Computed values

## Ca₂MoN₃ (C2/c)
r2SCAN results
Mo 4d orbital occupancy per atom: 4.1
centroid of the occupied Mo 4d PDOS (E_F = 0): -4.97 eV
N 2p orbital occupancy per atom: 4.3
centroid of the occupied N 2p PDOS (E_F = 0): -3.96 eV

## RbCoScS₃ (P2₁/m)
r2SCAN results
net magnetic moment μ: 0.00 Bohr magnetons per atom

## orthorhombic bismuth metasilicate (100) surface (Cmc2₁), outermost layer a half layer of O, subsurface Bi
r2SCAN results
surface energy σ: 0.92 J/m2

## Y₃PtAg₂ (P-3m1)
r2SCAN results
real part of the dielectric constant at a wavelength of 633 nm: -3.6
imaginary part of the dielectric function at 633 nm: 6.0

## Ba₂GaSnN (P2₁/m)
r²SCAN+rVV10 results
interband ε_2 at 0.5 eV: 0.81
interband ε_2 at 0.75 eV: 7.9
interband ε_2 at 1 eV: 14
interband ε_2 at 1.25 eV: 9.9
interband ε_2 at 1.5 eV: 8.8
interband ε_2 at 2 eV: 8.8

## Mn₂CrV₃(PO₄)₆ (P1)
r²SCAN+U results
1D u_rms(Mn) at 298 K: 0.098 Å
1D u_rms(Cr) at 298 K: 0.063 Å
1D u_rms(V) at 298 K: 0.066 Å
1D u_rms(P) at 298 K: 0.064 Å
1D u_rms(O) at 298 K: 0.095 Å

## yttrium oxide iodide (P4/nmm)
r²SCAN+rVV10 results
E_exf: 16.2 meV Å⁻²
energy cost per atom of exfoliating a layer: 42 meV per atom
monolayer IP: 6.60 eV

## Rb₂Li₁₄Pb₃O₁₄ (Immm), vacant Pb site (Va_Pb), Wyckoff position 4i (0, 0, 0.23)
r²SCAN with HSE06 band edges results
charge-state transition level (-/0) referenced to the VBM: 1.90 eV
charge-state transition level (-/0) under the CBM: 1.52 eV
charge-state transition level (2-/-) referenced to the VBM: 2.14 eV
charge-state transition level (2-/-) under the CBM: 1.28 eV

## BaEuAl₄O₈ (P-31m)
HSE06 results
calculated energy band gap: 2.21 eV

## Pd₄Se(001) (P-42₁c)/lanthanum antimonide (100) (Fm-3m)
r²SCAN+rVV10 results
work per unit area to separate the interface into two free surfaces: 2.39 J/m2
smallest cross-interface atomic separation: 2.53 Å
V_CPD: 0.84 eV

## Hg₂GeO₄ (Fddd), valence-band holes
r²SCAN + spin-orbit coupling results
remark: The undoped crystal's own electrons and holes change the coefficient by 10 μV/K or more up to 10¹⁸ per cm³ at 900 K, and the second set's often at heavier doping and lower temperature too. Those values hang on the gap, and on giving electrons and holes the same relaxation time. r2SCAN usually makes a gap too narrow. HSE06 gives these bands a gap of 2.47 eV
maximum S²σ/τ at 300 K: 25 ×10¹⁰ W/(m K² s)
maximum S²σ/τ at 600 K: 28 ×10¹⁰ W/(m K² s)
maximum S²σ/τ at 900 K: 27 ×10¹⁰ W/(m K² s)

## Cr₄Te₃Se₅ (R3)
PBEsol results
heat of formation: -0.27 eV/atom